Calculated properties

Within r²SCAN, Rb2Mg5B4N8 (C2/c, no. 15) is found to have a volume of the unit cell (Z = 4) of 1210 Å³.
Within MACE-MPA-0 (machine-learned potential), L12 Pd3Fe is found to have a volume of the unit cell (Z = 1) of 59.22 Å³.
Within r2SCAN+D3(BJ), In4S3Se3 (P2/m) is found to have a volume of the unit cell of 242.9 Å³, a number of formula units Z of 1 and a volume per atom of 24.29 Å³.
Within BEEF-vdW, CeSi (Pnma) is found to have a volume of the unit cell of 191.1 Å³, a number of atoms in the cell of 8 and a volume per atom of 23.89 Å³.
WSSe (Imm2) was studied in PBE+D3(BJ), where its volume of the unit cell (24 atoms) equals 448.0 Å³.
Sc2Hf2CoIrCu2 (P-4m2, no. 115) was studied in GGA-PBEsol, where its volume of the unit cell equals 128.5 Å³, its number of formula units Z equals 1 and its volume per atom equals 16.06 Å³.
Within r²SCAN, PdTl2Cl6 (Fm-3m) is found to have a volume of the unit cell (Z = 4) of 946.0 Å³.
Ti3Cu2NiGaAl2 (Amm2) was studied in GGA-PBEsol, where its volume of the unit cell equals 251.7 Å³ and its number of atoms in the cell equals 18.
Within r2SCAN+U, MgFe3Cr2V(PO4)6 (P1, no. 1) is found to have a volume of the unit cell of 447.3 Å³ and a number of atoms in the cell of 37.
Within SevenNet-l3i5 (machine-learned potential), Rb6TlAlO6 (Cm, no. 8) is found to have a volume of the unit cell of 622.7 Å³, a number of formula units Z of 2 and a volume per atom of 22.24 Å³.
Within r2SCAN+rVV10, ZnSi7As2 (I-4m2, no. 119) is found to have a volume of the unit cell (20 atoms) of 410.4 Å³ and a volume per atom of 20.52 Å³.
Cu3AgCl4 (P-43m) was studied in GFN1-xTB (tight binding), where its volume of the unit cell (8 atoms) equals 178.1 Å³ and its volume per atom equals 22.26 Å³.
Within DFT-LDA, GaScBN3 (P3m1, no. 156) is found to have a volume of the unit cell of 61.10 Å³ and a number of atoms in the cell of 6.
Within r²SCAN, Zr2VCr2Al (Cmcm) is found to have a volume of the unit cell (Z = 4) of 411.8 Å³ and a volume per atom of 17.16 Å³.
Sc2B3C (Imm2) was studied in r²SCAN, where its volume of the unit cell (12 atoms) equals 113.3 Å³.
Within PET-OMat-S (machine-learned potential), PdIr6Sn4 (P3m1, no. 156) is found to have a volume of the unit cell of 194.2 Å³ and a number of atoms in the cell of 11.
TlSb (thallium antimonide) (C2/m, no. 12) was studied in r2SCAN+rVV10, where its volume of the unit cell (Z = 4) equals 252.0 Å³.
Within HSE, ScPt4Au (F-43m, no. 216) is found to have a volume of the unit cell of 407.2 Å³, a number of atoms in the cell of 24 and a volume per atom of 16.97 Å³.
Hf3VC2N2 (P3m1) was studied in GGA-PBEsol, where its volume of the unit cell (Z = 1) equals 90.98 Å³ and its volume per atom equals 11.37 Å³.
TiNbAlC (P-6m2, no. 187) was studied in DFT-LDA, where its volume of the unit cell (Z = 2) equals 109.3 Å³ and its volume per atom equals 13.66 Å³.
Within GGA-PBEsol, LiHS (lithium hydrosulfide) (Pmc2_1, no. 26) is found to have a volume of the unit cell (12 atoms) of 182.2 Å³ and a volume per atom of 15.18 Å³.
RbKTeSe (P3m1, no. 156) was studied in HSE, where its volume of the unit cell equals 166.4 Å³ and its number of formula units Z equals 1.
Within HISS, LaPt2Zn2 (P4/mmm, no. 123) is found to have a volume of the unit cell (5 atoms) of 98.22 Å³.
Within r2SCAN+D4, CaBi2S4 (Cmcm) is found to have a volume of the unit cell of 698.4 Å³ and a number of atoms in the cell of 28.